Simulation summary

With r²SCAN+rVV10, we obtain for Bi4 Ir1 Pt1 (#10) an absorption of a small sphere in water (400 to 700 nm) of 14 μm²/μm³ and an absorption of a small sphere in water (700 to 1350 nm) of 4.6 μm²/μm³.

Calculations on K replacing Ba (12-fold site) in Ba2 O7 Ta2 (#63) (substituted fraction x = 1/8) with r²SCAN+D3(BJ) yield a net spin moment of the cell of 0.930 μB and a largest spin moment on one atom of 0.059 μB.

Calculations on a H interstitial in ordered InAs0.5P0.5 (#122) with r²SCAN+rVV10 with HSE06 band edges yield a transition level above valence band (+1/0) of 0.90 eV and a transition level below conduction band (+1/0) of 0.01 eV.

Calculations on K vacancy in K3Au3Sb2 (R-3m) (site 6c at 0 0 0.42) with DFT-HSE06 yield a transition level above valence band (0/-1) of 0.02 eV and a transition level below conduction band (0/-1) of 1.37 eV.

Calculations on Y3Ni2Ge4 (C2/m) with DFT-r2SCAN yield a mean interband ε2 from 800 to 2500 nm of 28.

Calculations on Fm-3m PtSn2(111) on R-3 MgTiO3(0001) with r²SCAN+rVV10 (remark: this method failed a lab check: work of separation) yield a work of separation of 0.63 J/m².

With DFT-r2SCAN, we obtain for Ga6 Mo1 Ti1 (#123) a plasma frequency of 2.40 eV, a rms Fermi velocity of 2.84 ×10⁵ m/s, a resistivity times mean free path of 26.3 ×10⁻¹⁶ Ω m², a lowest plasma frequency of 2.38 eV, a highest plasma frequency of 2.41 eV and a resistivity times mean free path along best axis of 24.4 ×10⁻¹⁶ Ω m².

Calculations on Ca2 Na3 Np1 Se6 (#12) with r²SCAN+rVV10 yield an electron density of states mass of 5.9 m_e, an effective density of conduction states at 300 K of 3.6e+20 per cm³, a distance to the next conduction band of its spin of 0.00 eV, a hole mass of 4.9 m_e, a hole density of states mass of 5.0 m_e and an effective density of valence states at 300 K of 2.8e+20 per cm³.

Calculations on Au1 Ge3 La1 (#107) with DFT-r2SCAN yield a field gradient Vzz (La) of -3.85 ×10²¹ V/m², a field gradient's asymmetry (La) of 0.00, a quadrupole coupling size (La) of 19.2 MHz and a highest NQR line (La) of 4.11 MHz.

With mBEEF, we obtain for a (001)-oriented surface of Ge2 Mo1 Si4 Ti2 (#21) (19.6 Å slab) a density of states within about 0.2 eV of the Fermi level of 0.528 states/eV per atom.

Calculations on In1 Ni4 Y4 (#12) with DFT-r2SCAN yield a mean Bader charge (Y) of 1.51 e, a mean Bader charge (Ni) of -1.32 e and a mean Bader charge (In) of -0.75 e.

Calculations on Al1 Ta10 Zn1 (#12) with PET-OMat-S (machine-learned potential) yield a transverse speed of sound in a polycrystal of 1.848 km/s and an elastic Debye temperature of 237.8 K.

Calculations on Ni2 Se3 (#163) with r²SCAN+rVV10 yield a formation energy of -0.34 eV per atom.

Calculations on InGa2TeSe2 (P3m1) (+3.6% biaxial strain in the (0001) plane) with rVV10 (remark: without LO-TO splitting) yield a highest zone-center phonon of 253 cm⁻¹.

With DFT-r2SCAN, we obtain for Lu1 S4 Te2 Y3 (#5) an electron effective mass of 0.41 electron masses.

Calculations on the (110) surface of Ga2SnTe (I-42d) with DFT-r2SCAN yield a surface ionization energy of 4.64 eV.

Calculations on Al1 O6 Sb2 (#150) with DFT-r2SCAN yield a resistivity times mean free path along worst axis of 62.5 ×10⁻¹⁶ Ω m².

With DFT-r2SCAN, we obtain for AgZnTe2 (I-42d) a shear modulus of 6 GPa and a Young's modulus of 18 GPa.

Calculations on monoclinic libethenite (dicopper hydroxide phosphate) with DFT-r2SCAN yield a rms displacement at 298 K (P, a) of 0.078 Å, a rms displacement at 298 K (P, b) of 0.082 Å, a rms displacement at 298 K (P, c) of 0.074 Å, a rms displacement at 298 K (O, a) of 0.109 Å, a rms displacement at 298 K (O, b) of 0.108 Å and a rms displacement at 298 K (O, c) of 0.102 Å.

With r²SCAN with HSE06 band edges, we obtain for Sr on Ga's site in zinc-blende GaAs (F-43m) (in the growth that favours it most) a formation energy with Fermi level at valence band top (charge 0) of 2.93 eV and a formation energy with Fermi level at valence band top (charge -1) of 3.43 eV.

Calculations on germanium disulphide (#166) with HSE06, with r²SCAN's spin-orbit correction yield a calculated band gap in the photodiode of 1.40 eV.

With rVV10, we obtain for B2 thallium monobromide an isotropic shear modulus of 10.6 GPa, an isotropic Young's modulus of 28.1 GPa, an isotropic Poisson's ratio of 0.327, an elastic constant C11 of 43.5 GPa, an elastic constant C12 of 19.0 GPa and an elastic constant C13 of 19.0 GPa. Experimentally, TlBr (Pm-3m) has a shear modulus of 8.9 GPa, a Young's modulus of 24 GPa, a Poisson's ratio of 0.33, a C11 of 37.8 GPa (cubic, single crystal, 293 K) and a C12 of 14.8 GPa (cubic, single crystal, 298 K).

With r²SCAN with HSE06 band edges, we obtain for Nb replacing Sn in stannic sulfide (#227) (remark: further charges may be stable) a zero phonon line (hole capture at charge 0) of 1.36 eV, a relaxation energy (hole capture at charge 0) of 0.34 eV, a mean phonon energy (hole capture at charge 0) of 25 meV, a classical barrier to nonradiative capture (hole capture at charge 0) of 0.76 eV, an emission peak if radiative (hole capture at charge 0) of 1.02 eV and an emission width at 300 K (hole capture at charge 0) of 0.32 eV.

Calculations on the (101) surface of Hf4CoP (P4/mcc) (ending in 2 Hf over CoP) with DFT-r2SCAN yield a tensile surface stress averaged over directions of 2.4 N/m.

Calculations on Ba8Mn8O23 (Amm2) with r²SCAN+U yield a magnetic moment of 0.00 μB per atom.

Calculations on Hf replacing Al adjacent to N replacing O in α-aluminum(III) oxide (#167) with DFT-r2SCAN yield a metastable transition level above valence band (+3/+2) of -0.36 eV.

With DFT-r2SCAN, we obtain for Au1 Ni2 Sc6 (#71) a resistivity times mean free path along worst axis of 32.4 ×10⁻¹⁶ Ω m².

With r²SCAN+rVV10, we obtain for Br1 H1 K1 (#12) an electron effective mass of 0.93 electron masses.

Calculations on the Hf vacancy in hafnium(IV) sulfide (#194) with r²SCAN+rVV10 with HSE06 band edges yield an emission width at 300 K (hole capture at charge -2) of 0.37 eV.

With MACE-MPA-0 (machine-learned potential), we obtain for Ba2 Bi2 O2 S3 (#12) a shear modulus (Hill average) of 20.50 GPa, a Young's modulus (Hill average) of 52.08 GPa, a Poisson's ratio (Hill average) of 0.270, a longitudinal speed of sound in a polycrystal of 3.331 km/s, a transverse speed of sound in a polycrystal of 1.869 km/s and an elastic Debye temperature of 209.6 K.

With DFT-r2SCAN, we obtain for Ru1 Ti2 V3 (#166) a volume of 14.8 Å³ per atom.

Calculations on orthorhombic AlGaN2 (010) [wurtzite (10-10)]/tetragonal ZnF2 (110) with r²SCAN+rVV10 yield a work of separation of 1.49 J/m², a shortest distance across of 1.89 Å and an interface dipole of -1.29 eV.